Simulation summary

Nb₅Ru (No. 65) was studied in DFT (r2SCAN), where its unit cell volume (12 atoms) equals 205.7 Å³ and its volume per atom equals 17.14 Å³.

Within DFT-PBEsol, Ga₂Al₂AsP₃ (No. 156) is found to have a unit cell volume of 167.1 Å³ and a number of formula units Z of 1.